Computed values

With GFN1-xTB (tight binding), we obtain for GaAlAsP (space group Cm) a volume of the unit cell of 533.1 Å³, a number of formula units Z of 6 and a volume per atom of 22.21 Å³.
Calculations on La2YLuO6 (space group P-6m2, no. 187) with r2SCAN yield a cell volume V (Z = 1) of 203.3 Å³ and a volume per atom of 20.33 Å³.
With r2SCAN, we obtain for RbNa4Cu3F12 (space group Im-3, no. 204) a unit cell volume of 525.6 Å³ and a number of formula units Z of 2.
Calculations on TaW5 (space group Cmmm, no. 65) with SevenNet-l3i5 (machine-learned potential) yield a cell volume V (Z = 2) of 196.7 Å³.
With r2SCAN, we obtain for In3GaP4 (space group I-42m, no. 121) a conventional cell volume of 388.3 Å³ and a number of formula units Z of 2.
Calculations on Pb2HgBr6 (space group R-3, no. 148) with optB86b-vdW yield a volume of the conventional unit cell (hexagonal axes) of 894.8 Å³, a number of formula units Z of 3 and a volume per atom of 33.14 Å³.
Calculations on Ga2Te3 (space group R-3m, no. 166) with PET-OMAD-S (machine-learned potential) yield a volume of the unit cell (hexagonal axes, 15 atoms) of 385.7 Å³.
With PW91, we obtain for Ba2PbGeF12 (space group C2/m) a unit cell volume of 498.3 Å³ and a number of formula units Z of 2.
Calculations on LaAuF6 (space group Fm-3m, no. 225) with HSE06 yield a cell volume V of 689.2 Å³, a number of atoms in the cell of 32 and a volume per atom of 21.54 Å³.
With r2SCAN+rVV10, we obtain for Tl3BS3 (space group R3m, no. 160) a unit cell volume (hexagonal axes) of 531.5 Å³ and a number of formula units Z of 3.
With r2SCAN, we obtain for LaPt2Zn2 (space group I4/mmm, no. 139) a volume of the conventional unit cell (Z = 2) of 194.0 Å³.
With LDA, we obtain for Ba8CaSe3Te6 (space group P31m) a volume of the conventional unit cell of 666.9 Å³ and a number of formula units Z of 1.
Calculations on stannite-type Ag2ZnGeS4 with HSEsol yield a unit cell volume (Z = 2) of 334.4 Å³.
Calculations on Rb4CuAuC4 (space group R-3m) with HSE06 yield a conventional cell volume (hexagonal axes, Z = 3) of 882.9 Å³.
With WC, we obtain for rock salt LiCl a conventional cell volume of 131.2 Å³ and a number of formula units Z of 4.
With HSE12s, we obtain for Mo2C (space group P-31m, no. 162) a unit cell volume (9 atoms) of 108.9 Å³.